Computed values

baddeleyite-type titanium(IV) oxide (space group P2₁/c, #14), 600 K
functional: r2SCAN meta-GGA
lattice thermal conductivity (a): 4.9 W/(m K)
lattice thermal conductivity (b): 5.2 W/(m K)
lattice thermal conductivity (c): 4.9 W/(m K)

GeSi (space group C2/m, #12), 300 K
functional: r2SCAN meta-GGA
lattice thermal conductivity: 45 W/(m K)
isotopically pure lattice thermal conductivity: 50 W/(m K)
lattice thermal conductivity in 100 nm grains: 11 W/(m K)
lattice thermal diffusivity: 28 mm²/s
isochoric heat capacity: 1.63 MJ/(m³ K)
heat capacity weighted anharmonic linewidth percent of frequency: 0.38